Na2BaMgV2O8 (P-3) by r2SCAN → total magnetic moment per formula unit 0.00 μB
PuLiNaCl6 (P-31c) by r²SCAN+U → total magnetic moment per formula unit 4.00 μB
rutile vanadium dioxide by RPBE → total spin moment 1.00 μB per formula unit
CuCoCa2N2 (Pmmm) by HSE06 → total magnetic moment 0.00 μB/formula unit
beryllium aluminate (Fd-3m) by r2SCAN → magnetic moment per formula unit 0.00 μB
BiBa2CsI2 (P-3m1) by r²SCAN+rVV10 → total spin moment 0.00 μB per formula unit
InGa2N3 (P63mc) by r2SCAN → magnetic moment 0.00 μB per formula unit
Co2MnSn (Fm-3m) by r2SCAN (remark: the magnetic order is undecided) → total magnetic moment 5.21 μB/formula unit
Ni2Co (I4_1/amd) by PBEsol → total spin moment per formula unit 2.99 μB
Rh6Y2Si (Fm-3m) by r2SCAN → total spin moment 0.00 μB per formula unit
MoTcBr7 (P2/c) by r²SCAN+rVV10 → net moment 0.00 μB per formula unit
L10 FeNi (P4/mmm) by r2SCAN → magnetic moment 3.53 μB/formula unit